First-principles data

compound, symmetry, theory, result
C8H6Br2CdN4, #63, r²SCAN+rVV10, unit-cell volume (84 atoms) 1083 Å³
Y3BiSe4F4, P3m1, r²SCAN+rVV10+SOC, unit-cell volume (Z = 1) 230.3 Å³
Na2HgBi, Cmcm, DFT-r2SCAN, unit-cell volume 457.3 Å³; number of formula units Z 4
Sr4Pd4SbAs3, #44, DFT-r2SCAN, unit-cell volume 592.1 Å³; number of formula units Z 2; volume per atom 24.67 Å³
La2Ir2Cu, #71, PET-MAD-S 1.6 (machine-learned potential), unit-cell volume 209.2 Å³; number of formula units Z 2
LuTaN2, P63/mmc, DFT-PBEsol, unit-cell volume 91.15 Å³; number of atoms in the cell 8; volume per atom 11.39 Å³
zinc cyanamide (ZnCN2), #119, r²SCAN+D4, unit-cell volume (8 atoms) 102.6 Å³; volume per atom 12.83 Å³
RuCu2Al3, #164, BEEF-vdW, unit-cell volume 80.94 Å³; number of atoms in the cell 6; volume per atom 13.49 Å³
LaCe2H6, #71, DFT-r2SCAN, unit-cell volume 261.4 Å³; number of atoms in the cell 18
MnZn12, #204, MACE-MPA-0 (machine-learned potential), unit-cell volume 401.0 Å³; number of atoms in the cell 26; volume per atom 15.42 Å³
HfTiO4, Pmc21, PET-OMAD-S (machine-learned potential), unit-cell volume (12 atoms) 219.3 Å³; volume per atom 18.27 Å³
D023 HfAl3, I4/mmm, DFT-r2SCAN, unit-cell volume 269.2 Å³; number of formula units Z 4; volume per atom 16.82 Å³
Ag, Im-3m, DFT-PBE, unit-cell volume 35.86 Å³; number of atoms in the cell 2
bcc Sn, Im-3m, SevenNet-l3i5 (machine-learned potential), unit-cell volume 55.76 Å³; number of atoms in the cell 2; volume per atom 27.88 Å³
Ag3NbS3Te, #160, PET-MAD-S 1.6 (machine-learned potential), "unit-cell volume (hexagonal axes, 24 atoms) 699.1 Å³"
Sr2RuNbO6, #12, DFT-PBEsol, unit-cell volume (20 atoms) 247.2 Å³
Li5Pd, #189, DFT-r2SCAN, unit-cell volume (6 atoms) 96.49 Å³
SrPuH2Cl8, C2/m, r²SCAN+rVV10, unit-cell volume 647.0 Å³; number of atoms in the cell 24
WMoTe4, P-6m2, PBE+D3(BJ), unit-cell volume 145.2 Å³; number of atoms in the cell 6
BiAuO2, Pnma, DFT-r2SCAN, unit-cell volume (16 atoms) 271.0 Å³
In2BiSbO8, #71, MACE-MPA-0 (machine-learned potential), unit-cell volume (Z = 2) 320.9 Å³; volume per atom 13.37 Å³
tungsten mononitride (WN), #186, DFT-PBEsol, unit-cell volume 46.18 Å³; number of atoms in the cell 4
W3ZrTi2N6, P4/mmm, DFT-HSE06, unit-cell volume 120.6 Å³; number of atoms in the cell 12
LaMnAl4, #51, DFT-r2SCAN, unit-cell volume 226.7 Å³; number of atoms in the cell 12